DFT results

[HSE] Sr2CdGe2OS6 (space group P-42_1m, No. 113): unit cell volume (Z = 2) = 586.4 Å³